DFT results

| Crystal | Symmetry | Case | Functional | Result | experimental value |
|---|---|---|---|---|---|
| SnF4 | I41md | - | PBEsol | minimum optical phonon frequency ω_min at the Γ point (imaginary modes negative) 52.14 1/cm; average high-frequency dielectric constant 2.388; orientationally averaged refractive index in the long-wavelength limit 1.545; birefringence n∥ − n⊥ relative to the optic axis -0.061 | - |
| CaIn2O4 | Fd-3m | - | MACE-MPA-0 (machine-learned potential) | minimum optical phonon frequency ω_min at the Γ point (imaginary modes negative) 85.65 1/cm | - |
| MgCd2ZnO4 | R3m | [0001], [11-20] shear strain component = +5.4% | PBEsol | minimum optical phonon frequency ω_min at the Γ point (imaginary modes negative) 24.84 1/cm | - |
| SrTiPt2Ga | I-4m2 | ε_biax = -1.5% in the (001) plane, all other strains zero | PET-OMAD-S (machine-learned potential) | minimum optical phonon frequency ω_min at the Γ point (imaginary modes negative) 96.32 1/cm | - |
| Al3PAs2 | I-4m2 | biaxial ε∥ = +1.6%, (110) plane | r²SCAN | minimum optical phonon frequency ω_min at the Γ point (imaginary modes negative) 102.8 1/cm; mean κ_lat (T = 300 K) 53.78 W/(m K); κL perpendicular to c at 300 K 59.94 W/(m K); lattice thermal conductivity (κxx + κyy + κzz)/3 at 300 K with one isotope per element 53.78 W/(m K) | - |
| MgIn2GeN4 | I-42m | - | PBEsol | minimum optical phonon frequency ω_min at the Γ point (imaginary modes negative) 138.3 1/cm | - |
| Cd3Zn2S4Se | R3m | uniaxial strain ∥ [11-20]: -1.5%, transverse dimensions constant | HSE06 | minimum optical phonon frequency ω_min at the Γ point (imaginary modes negative) 28.21 1/cm | - |
| WCuAl4 | I4/mmm | - | PET-MAD-S 1.6 (machine-learned potential) | minimum optical phonon frequency ω_min at the Γ point (imaginary modes negative) 62.80 1/cm | - |
| LuOH | R-3m | - | r²SCAN | minimum optical phonon frequency ω_min at the Γ point (imaginary modes negative) 95.77 1/cm; average high-frequency dielectric constant 4.573; orientationally averaged refractive index in the long-wavelength limit 2.138; birefringence n∥ − n⊥ relative to the optic axis -0.068 | - |
| In2Ga6Se7S | P3m1 | - | HSE06+D3(BJ) | minimum optical phonon frequency ω_min at the Γ point (imaginary modes negative) 13.95 1/cm | - |
| Na2AcYS4 | P2/m | pressurized to 6 GPa | PET-MAD-S 1.6 (machine-learned potential) | minimum optical phonon frequency ω_min at the Γ point (imaginary modes negative) 59.92 1/cm | - |
| ordered MgS0.6Se0.4 | I-4m2 | - | LDA | minimum optical phonon frequency ω_min at the Γ point (imaginary modes negative) 57.69 1/cm | - |
| Cs2YbCl4 | I4/mmm | - | PBEsol | minimum optical phonon frequency ω_min at the Γ point (imaginary modes negative) 35.58 1/cm | - |
| wurtzite AlN | P63mc | - | PBEsol | minimum optical phonon frequency ω_min at the Γ point (imaginary modes negative) 235.4 1/cm; average high-frequency dielectric constant 4.563; orientationally averaged refractive index in the long-wavelength limit 2.136; birefringence n∥ − n⊥ relative to the optic axis 0.054 | electronic permittivity 4.6, refractive index 2.15 (wurtzite, 300 K, infrared) |
| SrFeCoSi2 | I-4m2 | biaxial ε∥ = +1.5%, (001) plane | HSE06 | minimum optical phonon frequency ω_min at the Γ point (imaginary modes negative) 141.7 1/cm | - |
| AgAuCl4 | C2/c | biaxial ε∥ = -1%, (001) plane | PET-OMAD-S+D3(BJ) (machine-learned potential) | minimum optical phonon frequency ω_min at the Γ point (imaginary modes negative) 28.62 1/cm | - |
| CrIr3 | Pm-3m | +3% axial strain in the [111] direction | vdW-DF | minimum optical phonon frequency ω_min at the Γ point (imaginary modes negative) 86.82 1/cm | - |
| Sr2PdAgN | P4/mmm | - | HSE03 | minimum optical phonon frequency ω_min at the Γ point (imaginary modes negative) 38.28 1/cm | - |
| LaLuO3 | P63/mmc | - | PBEsol | minimum optical phonon frequency ω_min at the Γ point (imaginary modes negative) 57.39 1/cm; average high-frequency dielectric constant 4.291; orientationally averaged refractive index in the long-wavelength limit 2.071; birefringence n∥ − n⊥ relative to the optic axis -0.036 | - |
| TaV2C3 | P4/nmm | - | PET-OMat-S (machine-learned potential) | minimum optical phonon frequency ω_min at the Γ point (imaginary modes negative) 104.9 1/cm | - |
| PdAu2Zn2 | R-3m | biaxial ε∥ = -1.5%, (0001) plane | HISS | minimum optical phonon frequency ω_min at the Γ point (imaginary modes negative) 103.2 1/cm | - |
| CdHgZn2Se4 | P3m1 | pressurized to 2 GPa | HSE06 | minimum optical phonon frequency ω_min at the Γ point (imaginary modes negative) 21.66 1/cm | - |
| ordered Cd0.5Zn0.5S | P3m1 | - | PBEsol | minimum optical phonon frequency ω_min at the Γ point (imaginary modes negative) 28.91 1/cm; mean κ_lat (T = 300 K) 7.152 W/(m K); κL perpendicular to c at 300 K 8.040 W/(m K); lattice thermal conductivity (κxx + κyy + κzz)/3 at 300 K with one isotope per element 7.397 W/(m K) | - |
| HfTiIn | P4/nmm | - | PET-OMat-S (machine-learned potential) | minimum optical phonon frequency ω_min at the Γ point (imaginary modes negative) 70.37 1/cm | - |